## ordered SnSe0.8S0.2 (C2/m, #12)
r²SCAN+rVV10 results
stiffness matrix element C44: 28.2 GPa
stiffness matrix element C55: 40.5 GPa
stiffness matrix element C66: 58.3 GPa
stiffness matrix element C15: -8.5 GPa
stiffness matrix element C25: -18.3 GPa
stiffness matrix element C35: 26.7 GPa

## C7H4AgBrO3 (P2_1/c, #14)
r²SCAN+rVV10 results
stiffness matrix element C11: 18.6 GPa
stiffness matrix element C12: 14.3 GPa
stiffness matrix element C13: 9.1 GPa
stiffness matrix element C22: 60.2 GPa
stiffness matrix element C23: 18.1 GPa
stiffness matrix element C33: 52.8 GPa

## BaFeN2 (C2/c, #15)
DFT (r2SCAN) results
stiffness matrix element C11: 122 GPa
stiffness matrix element C12: 53.0 GPa
stiffness matrix element C13: 43.6 GPa
stiffness matrix element C22: 101 GPa
stiffness matrix element C23: 32.6 GPa
stiffness matrix element C33: 143 GPa

## ordered Y3In0.25Al1.75 (I4/mcm, #140)
DFT (r2SCAN) results
stiffness matrix element C11: 114 GPa
stiffness matrix element C12: 24.0 GPa
stiffness matrix element C13: 34.3 GPa
stiffness matrix element C33: 121 GPa
stiffness matrix element C44: 44.2 GPa
stiffness matrix element C66: 31.7 GPa

## Sc2GaGe (Amm2, #38)
DFT (r2SCAN) results
stiffness matrix element C11: 181 GPa
stiffness matrix element C12: 62.8 GPa
stiffness matrix element C13: 33.8 GPa
stiffness matrix element C22: 154 GPa
stiffness matrix element C23: 44.1 GPa
stiffness matrix element C33: 209 GPa

## Sc2RuAg2 (I4/mmm, #139)
DFT (r2SCAN) results
stiffness matrix element C11: 189 GPa
stiffness matrix element C12: 81.4 GPa
stiffness matrix element C13: 90.3 GPa
stiffness matrix element C33: 133 GPa
stiffness matrix element C44: 53.5 GPa
stiffness matrix element C66: 54.9 GPa

## Sc4CoIr2Zn (R-3m, #166)
DFT (r2SCAN) results
stiffness matrix element C11: 212 GPa
stiffness matrix element C12: 94.2 GPa
stiffness matrix element C13: 84.0 GPa
stiffness matrix element C33: 227 GPa
stiffness matrix element C44: 55.1 GPa
stiffness matrix element C14: -11.3 GPa

## SrPt3 (R-3m)
DFT (r2SCAN) results
stiffness matrix element C11: 229 GPa
stiffness matrix element C12: 108 GPa
stiffness matrix element C13: 104 GPa
stiffness matrix element C33: 265 GPa
stiffness matrix element C44: 60.8 GPa
stiffness matrix element C14: 12.6 GPa

## Zr2PtZn (Amm2, #38)
DFT (r2SCAN) results
stiffness matrix element C11: 221 GPa
stiffness matrix element C12: 129 GPa
stiffness matrix element C13: 101 GPa
stiffness matrix element C22: 163 GPa
stiffness matrix element C23: 101 GPa
stiffness matrix element C33: 246 GPa

## BiInO3 (R3c)
DFT (r2SCAN) results
stiffness matrix element C11: 171 GPa
stiffness matrix element C12: 108 GPa
stiffness matrix element C13: 41.2 GPa
stiffness matrix element C33: 115 GPa
stiffness matrix element C44: 32.6 GPa
stiffness matrix element C14: 17.0 GPa

## Y5NbN6 (C2/m, #12)
DFT (r2SCAN) results
stiffness matrix element C44: 143 GPa
stiffness matrix element C55: 144 GPa
stiffness matrix element C66: 137 GPa
stiffness matrix element C15: -6.8 GPa
stiffness matrix element C25: 7.0 GPa
stiffness matrix element C35: 0.5 GPa

## orthorhombic SiS2
r²SCAN+rVV10 results
stiffness matrix element C44: 5.8 GPa
stiffness matrix element C55: 1.0 GPa
stiffness matrix element C66: 10.8 GPa

## Mg8RuAu2 (Immm, #71)
DFT (r2SCAN) results
stiffness matrix element C44: 56.9 GPa
stiffness matrix element C55: 50.5 GPa
stiffness matrix element C66: 35.8 GPa

## Cr2P5O16 (P2/c, #13)
r²SCAN+U results
stiffness matrix element C11: 110 GPa
stiffness matrix element C12: 20.3 GPa
stiffness matrix element C13: -2.6 GPa
stiffness matrix element C22: 105 GPa
stiffness matrix element C23: 9.1 GPa
stiffness matrix element C33: 147 GPa

## Sr2TmSbO6 (P21/c)
DFT (r2SCAN) results
stiffness matrix element C46: 4.4 GPa

## C14H8Cl4K2O5 (C2/c, #15)
r²SCAN+rVV10 results
stiffness matrix element C46: 2.0 GPa